HSE06+D3(BJ) predicts that C6H4ClNO (P21) (remark: doubtful: the cell isn't fully relaxed) has a cell volume V of 316.7 Å³ and a number of atoms in the cell of 26. PET-MAD-S 1.6 (machine-learned potential) predicts that orthorhombic Sn2Si4GeC (Cmm2) has a cell volume V of 329.9 Å³, a number of atoms in the cell of 16 and a volume per atom of 20.62 Å³. N12 predicts that MgCu2SiSe3Te (Cm) has a cell volume V (16 atoms) of 366.9 Å³ and a volume per atom of 22.93 Å³. r2SCAN predicts that Fe8Ni (C2/m) has a cell volume V of 209.0 Å³, a number of atoms in the cell of 18 and a volume per atom of 11.61 Å³. PET-OMat-S (machine-learned potential) gives orthorhombic ordered GaTe0.5S0.5 (Fmmm) a cell volume V (32 atoms) of 830.2 Å³. PBEsol gives GaAlSbAs (R3m) a cell volume V (hexagonal axes) of 308.6 Å³ and a number of formula units Z of 3. r2SCAN gives tetragonal NbV4Ni4P4 (I4/m) a cell volume V of 313.6 Å³, a number of formula units Z of 2 and a volume per atom of 12.06 Å³. PBEsol predicts that CaCoNiSi2 (I-4m2) has a cell volume V of 146.5 Å³ and a number of atoms in the cell of 10. r2SCAN gives Hf4PtSi5 (C2/m) a cell volume V of 661.6 Å³, a number of atoms in the cell of 40 and a volume per atom of 16.54 Å³. GFN1-xTB (tight binding) gives orthorhombic In3P2As (C2221) a cell volume V (24 atoms) of 648.6 Å³. OFR2 gives Ti3ReCo2 (P4/mmm) a cell volume V of 80.86 Å³, a number of formula units Z of 1 and a volume per atom of 13.48 Å³. r2SCAN gives pyrite-type zinc diselenide (Pa-3) a cell volume V of 250.9 Å³, a number of atoms in the cell of 12 and a volume per atom of 20.91 Å³. HSE06 predicts that arsenopyrite-type FeAsTe has a cell volume V of 211.4 Å³ and a number of atoms in the cell of 12. PET-OMAD-S (machine-learned potential) predicts that Ca2Mg3Zn (R-3m) has a cell volume V (hexagonal axes, 18 atoms) of 455.1 Å³ and a volume per atom of 25.28 Å³. r2SCAN gives monoclinic BiHg2F7 (Cc) a cell volume V of 553.6 Å³ and a number of atoms in the cell of 40. r2SCAN gives hexagonal MgW2C3 (P63/mmc) a cell volume V of 127.8 Å³ and a number of formula units Z of 2. PBEsol gives L11 PdPt a cell volume V (hexagonal axes, 6 atoms) of 88.48 Å³. r2SCAN gives orthorhombic Ta2Pt3 (Cmcm) a cell volume V (Z = 4) of 325.4 Å³. PET-OMat-S (machine-learned potential) gives NbVO5 (Cm) a cell volume V (Z = 2) of 192.9 Å³. optB88-vdW gives cubic Laves phase HfCo2 a cell volume V (Z = 8) of 319.9 Å³. PBEsol gives monoclinic Y3Ag2Al (C2/m) a cell volume V of 276.7 Å³ and a number of formula units Z of 2. r2SCAN gives tetragonal LaNi2GeSb (P4/nmm) a cell volume V (Z = 2) of 185.9 Å³. r²SCAN+rVV10 gives orthorhombic SbCl3F6 (Cmce) a cell volume V of 1388 Å³ and a number of formula units Z of 8. PET-OMAD-S (machine-learned potential) gives hexagonal CsSnP (P63mc) a cell volume V (6 atoms) of 194.5 Å³.